Simulation summary

| Compound | Symmetry | Theory | Remark | Result |
|---|---|---|---|---|
| SiGe3O8 | P-4 | r2SCAN50 | - | mean atomic volume 15.8 Å3/atom |
| Rh2CoCu2Al5 | Amm2 | DFT-r2SCAN | doubtful | lowest zone-center optical phonon frequency (negative if imaginary) 39.83 cm^-1 |